At the DFT (r2SCAN) level, MnRh₂Ga₃ (space group P3̄m1) shows a largest local moment of 3.67 μ_B, a saturation magnetization of 0.00 T, an absolute spin polarisation at the Fermi level of 0.00 % and a ferromagnetic stabilization energy relative to the lowest competing magnetic order of -28 meV per magnetic atom.

According to r2SCAN + SOC, SrAgBi (space group P6₃/mmc) (remark: The undoped crystal's own electrons and holes change the coefficient by 10 μV/K or more up to 10¹⁹ per cm³ at 300 K, up to 10²⁰ at 600 K and up to 10²⁰ at 900 K, and the second set's often at heavier doping and lower temperature too. Those values, of which some even have their sign reversed, hang on the overlap, and on giving electrons and holes the same relaxation time. r2SCAN can close a real gap) has a thermopower of the undoped material at 600 K assuming DOS-proportional scattering of 48 μV K⁻¹ and a thermopower of the undoped material at 900 K assuming DOS-proportional scattering of 41 μV K⁻¹.

At the DFT (r2SCAN) level, DyCr₄Al₈ (space group I4/mmm) shows a G of 86.5 GPa, a Young's modulus of elasticity of 201 GPa, a Poisson's ratio σ of 0.16, a density of 4.63 g/cc, a bulk modulus (K) of 97.9 GPa and an A_U of 0.07.

According to DFT (r2SCAN), FePd₂Pt₆ (space group P4₂/mnm) has an electric field gradient asymmetry η at the iron nucleus of 0.98 and an electric field gradient asymmetry η at the palladium nucleus of 0.26.

According to vdW-DF3-opt1, Ba2BiSbO5 (space group P21) has a volume of 17.9 Å³ per atom.

At the DFT (r2SCAN) level, BaZrWN₄ (space group P2₁/m) shows a C44 of 10.1 GPa, a C55 of 26.8 GPa, a C66 of 13.5 GPa, a C15 of -21.1 GPa, a C25 of -5.1 GPa and a C35 of -13.4 GPa.

At the DFT (r2SCAN) level, La₃Pd₄Zn₂ (space group C2/m) shows a Re ε_r at 633 nm wavelength of -5.1 and an absorptive part ε_2 of the complex permittivity for 633 nm light of 13.

According to DFT (r2SCAN), Hf₂N₂Se (space group Immm) has an energy above hull (E_hull) of 34 meV/atom, a cohesion energy of 6.83 eV atom⁻¹, a density of 8.82 g/cc and a SOC-corrected formation energy of -1.857 eV atom⁻¹.

At the DFT (r2SCAN) level, Li5AgCl6 (space group C2/m) shows an energy above hull (E_hull) of 15 meV/atom, a cohesion energy of 3.36 eV atom⁻¹ and a density of 2.77 g/cc.

At the MACE-MPA-0 (machine-learned potential) level, WSi (space group P2₁3) shows a volume of 14.7 Å³ per atom.

At the DFT (LDA) level, FePdNi₆ (space group P4/mmm) shows an elastic modulus C13 of 204.7 GPa, an elastic modulus C33 of 324.6 GPa, an elastic modulus C44 of 146.2 GPa, a max. atomic spin moment m_s of 2.704 μ_B, a magnetocrystalline anisotropy K per atom (K > 0 for an easy axis) of -0.040 meV/atom and a uniaxial magnetocrystalline anisotropy constant K_u (positive for easy axis) of -0.601 MJ/m³.

According to DFT (r2SCAN), ScPt2Zn4 (space group P42/mnm) has a ρλ product along the least favorable axis of 16.8 ×10⁻¹⁶ Ω m².

In experiments on undoped SrHfO3 (cubic perovskite, Pm-3m), the band gap is 6.1 eV. According to hybrid DFT (HSE06), a Zr_Sr center in tetragonal perovskite SrHfO₃ (1/8 substitution) has a theoretical largest E_g near the Fermi energy of 4.149 eV, a theoretical gap between the highest occupied and lowest unoccupied levels of 1.051 eV, a net spin magnetization integrated over the cell of 2 μ_B and a max. atomic spin moment m_s of 0.963 μ_B.

At the r2SCAN+rVV10 level, CaMn₈S₁₆ (space group P3̄m1) (at a temperature of 600 K) shows a median v_g of heat-carrying phonons along the direction of lowest κ of 1.8 km/s and a median lifetime of heat-carrying phonons along the direction of lowest thermal conductivity of 12 ps.

At the DFT (r2SCAN) level, CuHgGeF₆ (space group C2) shows a theoretical band gap of 0.00 eV.

At the DFT (r2SCAN) level, BiRhSe (space group P2₁3) shows a ratio of bulk modulus to shear modulus of 1.78, a longitudinal elastic wave velocity (v_l) of 4.38 km/s, a transverse elastic wave velocity v_t of 2.48 km/s, a Debye-averaged speed of sound of 2.76 km/s, a Θ_D of 296 K and a minimum lattice contribution to the thermal conductivity of 0.68 W/m·K.

At the r2SCAN+rVV10 with HSE06 band edges level, SrSnO₃ (001) on top of LaTaO₄ (100) shows a VBM of SrSnO₃ relative to LaTaO₄ of -0.618 eV and a CBM of SrSnO₃ relative to LaTaO₄ of -2.04 eV.

At the Boltzmann equation in PET-MAD, on a structure that the potential relaxed and DFT didn't level, CuMgO2 (space group C2/m) (temperature: 300) shows a fractional contribution of the wave-like channel to κ_ph at room temperature from the BTE using a machine-learning potential (MLP) of 2.24 %, a τ_4ph⁻¹/τ_tot⁻¹ for heat-carrying phonons at room temperature (machine-learned potential, Boltzmann equation) of 7.3 %, a MLIP-BTE mean free path Λ_50 at 50% thermal conductivity accumulation at room temperature of 27.5 nm, a κ_L along a at room temperature (MLIP, BTE) of 12.28 W/m·K, a lattice thermal conductivity along the b axis at room temperature from the Boltzmann transport equation with a machine-learning potential of 17.08 W/m·K and a MLIP-based BTE lattice thermal conductivity along c at room temperature of 14.00 W/m·K.

According to r2SCAN+rVV10 and r2SCAN, InTe (space group P6̄m2) has a largest thickness-shear coupling k² of 0.0 %, a maximum e_31,f of 0.01 C/m² and a max. energy harvesting FoM of 0 GPa.

At the DFT (r2SCAN) level, W₂FeB₂ (space group Immm) shows an absorption cross section per unit volume of a small sphere in water from 400 to 700 nm of 12 μm²/μm³ and an absorption cross section per unit volume of a small sphere in water from 700 to 1350 nm of 3.8 μm²/μm³.

According to DFT (r2SCAN), Ni₃VTe₄ (space group P3̄m1) has an E_form of -0.23 eV atom⁻¹.

According to r2SCAN+U shifted to the HSE06 gap, Ba8Mn8O21 (space group Pm) has a refractive index extrapolated to infinite wavelength of 2.21, an ion-clamped dielectric constant of 4.89, a refractive index at 589 nm of 2.35, a long-wavelength Δn of 0.079, a birefringence (λ = 589 nm) of 0.099 and a photon energy hν at the 1 per micron onset of direct absorption of 2.66 eV.

At the r2SCAN with HSE06 band edges level, the amorphous HfSiO₄/InPt interface (remark: a learned potential made the glass; doubtful) shows a p-SBH of 4.476 eV.

At the r2SCAN+U level, RbMnPO4 (space group P21) shows a Néel temperature of 3.8 K, a magnetic transition temperature from mean-field theory (MFT) of 18 K, a Weiss temperature θ_W of -21 K, a magnon bandwidth of 1.7 meV, a maximum magnon velocity v_max of 0.46 km/s and a spin-wave velocity along the slowest direction of 0.08 km/s.